Simulation summary

PET-OMat-S (machine-learned potential) gives orthorhombic GeSi4C in Imm2 a cell volume V of 207.5 Å³ and a number of formula units Z of 2. DFT-PBEsol gives rhombohedral In5P3Sb2 in R3m a cell volume V (hexagonal axes, 30 atoms) of 866.7 Å³. r²SCAN+rVV10 predicts that monoclinic LaYOSe2 in P21/m has a cell volume (Z = 2) of 245.4 Å³. DFT-r2SCAN gives Ca4Mg4Si3Ge in I4mm a volume of the unit cell of 560.6 Å³ and a number of formula units Z of 2.